First-principles data

Compound, Symmetry, Method, Remark, Result
Sm3AlC, Pm-3m, r²SCAN+SOC, "The undoped crystal's own electrons and holes change the coefficient by 10 μV/K or more up to 10²⁰ per cm³ at 300 K, up to 10²¹ at 600 K and up to 10²¹ at 900 K, and the second set's often at heavier doping and lower temperature too. Those values hang on the overlap, and on giving electrons and holes the same relaxation time. r2SCAN can close a real gap", undoped conductivity over relaxation time (300 K) 23 ×10¹⁸ per Ω m s; undoped conductivity over relaxation time (600 K) 34 ×10¹⁸ per Ω m s; undoped conductivity over relaxation time (900 K) 48 ×10¹⁸ per Ω m s
Ti2CuZn3, Pmm2, r2SCAN, -, nearest neighbours (Cu–Zn) 2.41 Å; nearest neighbours (Zn–Zn) 2.43 Å; nearest neighbours (Ti–Zn) 2.75 Å; nearest neighbours (Ti–Cu) 2.76 Å